Simulation summary

Ga2Al3P4As (space group Imm2) by SevenNet-0 (machine-learned potential) -> Debye temperature from elastic constants 372.2 K
NaBiHf2O6 (space group C2/m) by PBEsol -> Debye temperature from elastic constants 280.7 K
AlNiO3 (space group R3c) by PBEsol -> Debye temperature from elastic constants 760.9 K
Mg2SiGeP4 (space group I-4) by SG4 -> Debye temperature from elastic constants 397.0 K
Sc3ZnS (space group Cmcm) by PBEsol -> Debye temperature from elastic constants 416.1 K
Pd2Cd (space group C2/m), on the lattice of Pd2In by PBEsol -> Debye temperature from elastic constants 265.7 K
CrFe3 (space group Pm-3m) by PBEsol (remark: doubtful) -> Debye temperature from elastic constants 625.6 K
Ba3SiAlSn2 (space group Imm2) by r2SCAN -> Debye temperature from elastic constants 217.3 K
ZnZr2Sn (space group I4/mmm) by HSE06 -> Debye temperature from elastic constants 335.3 K
face-centered cubic nickel by PBEsol -> Debye temperature from elastic constants 515.5 K [lab value: Debye temperature 441 K (calorimetric, limit at 0 K)]
Ti3Rh2Ag (space group P4/mmm) by PBEsol -> Debye temperature from elastic constants 311.6 K
Sc2Ru2Al (space group Immm) by PBEsol -> Debye temperature from elastic constants 317.8 K
In2LuAlS6 (space group R3) by PBEsol -> Debye temperature from elastic constants 315.4 K
Ti2CoIrAs2 (space group P-4m2) by PBEsol -> Debye temperature from elastic constants 400.2 K
Al2TeO6 (space group P-31m) by PBEsol -> Debye temperature from elastic constants 852.0 K
ScFeIrRh (space group F-43m) by r2SCAN -> Debye temperature from elastic constants 363.5 K